DFT results

PET-OMat-S (machine-learned potential) gives Al1 As3 Ga3 Sb1 (space group Pm) a lowest optical phonon at the zone centre (negative if imaginary) of 44.76 cm⁻¹.

r2SCAN+rVV10 predicts that Ag1 Br6 Th1 Tl1 (space group P-31c) has an electrons per atom (filled shells, Th 5f) of 0.6, a band centre from the valence band top (filled shells, Th 5f) of -1.76 eV, an electrons per atom (filled shells, Br 4p) of 5.3 and a band centre from the valence band top (filled shells, Br 4p) of -2.25 eV.

r2SCAN predicts that O3 Sn1 Tl2 (space group Pnma) has a volume of 18 Å³ per atom.

r2SCAN gives Ag2 Nb1 P2 S8 (space group Pnma) a calculated band gap of 1.9 eV.

r2SCAN+D3(BJ) gives a neutral vacancy on the sulfur sublattice (v_S) (site 6 of 7) in S7 Se1 V1 W3 (space group P3m1) (36-atom cell, μi = μi(pure element)) a formation energy of 3.5 eV.

r2SCAN predicts that the (001) face of Ag2 In1 Mg2 (space group C2/c) (Ag-terminated, with Mg beneath) has a work function of 3.9 eV.

LDA gives LiPtGa2 (space group Fm-3m) a formation energy of -0.7 eV per atom.

PBEsol gives Hf1 Ir2 Sc1 (space group I4/mmm) (remark: without LO-TO splitting) a highest zone-center phonon frequency of 272 cm⁻¹.